First-principles data

At the DFT (r2SCAN) level, LiPa2TaO8 (Cmmm) shows an electron density-of-states effective mass of 5.4 m_e, a conduction band effective density of states N_c at room temperature of 3.1e+20 cm⁻³, an energy separation between the two lowest conduction bands of 0.00 eV, a hole effective mass of 1.9 m_e, a hole density-of-states effective mass of 5.1 m_e and an effective density of states in the valence band at room temperature of 2.9e+20 cm⁻³.
According to DFT (r2SCAN), Sr₂FrIO₆ (R3) has an electron density-of-states effective mass of 0.56 m_e, a conduction band effective density of states N_c at room temperature of 1e+19 cm⁻³, an energy separation between the two lowest conduction bands of 2.69 eV, a hole effective mass of 15 m_e, a hole density-of-states effective mass of 20 m_e and an effective density of states in the valence band at room temperature of 2.2e+21 cm⁻³.
According to r2SCAN+rVV10, Cu₂Cs₃Br₅ (Pnma) has an electron density-of-states effective mass of 0.36 m_e, a conduction band effective density of states N_c at room temperature of 5.4e+18 cm⁻³, an energy separation between the two lowest conduction bands of 0.78 eV, a hole effective mass of 45 m_e, a hole density-of-states effective mass of 17 m_e and an effective density of states in the valence band at room temperature of 1.8e+21 cm⁻³.
According to r2SCAN+U+rVV10, MnRb₂I₅ (I4mm) has an electron density-of-states effective mass of 1.0 m_e, a conduction band effective density of states N_c at room temperature of 2.6e+19 cm⁻³, an energy separation to the next conduction band of the same spin of 3.18 eV, an exchange splitting between the conduction band minima of the two spin channels of 2.77 eV, a hole effective mass of 0.31 m_e and a hole density-of-states effective mass of 1.1 m_e.
At the DFT (r2SCAN) level, Sr2NpO5(OH) (P1) shows an electron density-of-states effective mass of 29 m_e, a conduction band effective density of states N_c at room temperature of 3.9e+21 cm⁻³, an energy separation between the two lowest conduction bands of 0.65 eV, a hole effective mass of 7.0 m_e, a hole density-of-states effective mass of 12 m_e and an effective density of states in the valence band at room temperature of 1.1e+21 cm⁻³.
According to DFT (r2SCAN), Ag7Zr6F31 (R-3) has an electron density-of-states effective mass of 0.77 m_e, a conduction band effective density of states N_c at room temperature of 1.7e+19 cm⁻³, an energy separation between the two lowest conduction bands of 0.51 eV, a hole density-of-states effective mass of 28 m_e, an effective density of states in the valence band at room temperature of 3.7e+21 cm⁻³ and a valence-band separation E_v1 − E_v2 of 0.00 eV.
At the r2SCAN+rVV10 level, Rb2DyErSe4 (P2/m) shows an electron density-of-states effective mass of 1.2 m_e, a conduction band effective density of states N_c at room temperature of 3.3e+19 cm⁻³, an energy separation between the two lowest conduction bands of 0.00 eV, a hole effective mass of 0.70 m_e, a hole density-of-states effective mass of 1.4 m_e and an effective density of states in the valence band at room temperature of 4.2e+19 cm⁻³.
According to DFT (r2SCAN), Cs₂Mo₃O₁₂Te (P6₃) has an electron density-of-states effective mass of 6.4 m_e, a conduction band effective density of states N_c at room temperature of 4e+20 cm⁻³, an energy separation between the two lowest conduction bands of 0.00 eV, a hole effective mass of 15 m_e, a hole density-of-states effective mass of 11 m_e and an effective density of states in the valence band at room temperature of 9.1e+20 cm⁻³.
At the r2SCAN+U+rVV10 level, W₆NaCCl₁₈ (P1) shows an electron density-of-states effective mass of 6.8 m_e, a conduction band effective density of states N_c at room temperature of 4.5e+20 cm⁻³, an energy separation to the next conduction band of the same spin of 0.00 eV, an exchange splitting between the conduction band minima of the two spin channels of 0.00 eV, a hole effective mass of 19 m_e and a hole density-of-states effective mass of 6.0 m_e.
At the r2SCAN+U+rVV10 level, Mn₃F₈·12H₂O (P1̄) shows an electron density-of-states effective mass of 18 m_e, a conduction band effective density of states N_c at room temperature of 1.8e+21 cm⁻³, an energy separation to the next conduction band of the same spin of 0.03 eV, an exchange splitting between the conduction band minima of the two spin channels of 1.97 eV, a hole density-of-states effective mass of 15 m_e and an effective density of states in the valence band at room temperature of 1.5e+21 cm⁻³.
At the DFT (r2SCAN) level, Cd4OS3 (Pmn21) shows an electron density-of-states effective mass of 0.14 m_e, a conduction band effective density of states N_c at room temperature of 1.4e+18 cm⁻³, an energy separation between the two lowest conduction bands of 1.57 eV, a hole effective mass of 1.2 m_e, a hole density-of-states effective mass of 1.5 m_e and an effective density of states in the valence band at room temperature of 4.7e+19 cm⁻³.
According to r2SCAN+rVV10, CsAg3Se2 (P-3m1) has an electron density-of-states effective mass of 0.66 m_e, a conduction band effective density of states N_c at room temperature of 1.4e+19 cm⁻³, an energy separation between the two lowest conduction bands of 0.17 eV, a hole effective mass of 0.67 m_e, a hole density-of-states effective mass of 1.1 m_e and an effective density of states in the valence band at room temperature of 2.8e+19 cm⁻³.
According to r2SCAN+rVV10, MgSrAsBr (R3̄m) has an electron density-of-states effective mass of 1.3 m_e, a conduction band effective density of states N_c at room temperature of 3.6e+19 cm⁻³, an energy separation between the two lowest conduction bands of 0.51 eV, a hole effective mass of 1.4 m_e, a hole density-of-states effective mass of 3.0 m_e and an effective density of states in the valence band at room temperature of 1.3e+20 cm⁻³.
At the DFT (r2SCAN) level, Sr2PtSbO6 (C2/m) shows an electron density-of-states effective mass of 10 m_e, a conduction band effective density of states N_c at room temperature of 8.2e+20 cm⁻³, an energy separation to the next conduction band of the same spin of 2.50 eV, a hole effective mass of 2.8 m_e, a hole density-of-states effective mass of 5.9 m_e and an effective density of states in the valence band at room temperature of 3.6e+20 cm⁻³.
According to DFT (r2SCAN), NaAgMoO4 (Pnma) has an electron density-of-states effective mass of 0.89 m_e, a conduction band effective density of states N_c at room temperature of 2.1e+19 cm⁻³, an energy separation between the two lowest conduction bands of 0.53 eV, a hole effective mass of 3.0 m_e, a hole density-of-states effective mass of 6.3 m_e and an effective density of states in the valence band at room temperature of 4e+20 cm⁻³.
At the DFT (r2SCAN) level, SnSrF₆ (Fm3̄m) shows an electron density-of-states effective mass of 0.72 m_e, a conduction band effective density of states N_c at room temperature of 1.5e+19 cm⁻³, an energy separation between the two lowest conduction bands of 3.43 eV, a hole effective mass of 7.9 m_e, a hole density-of-states effective mass of 26 m_e and an effective density of states in the valence band at room temperature of 3.2e+21 cm⁻³.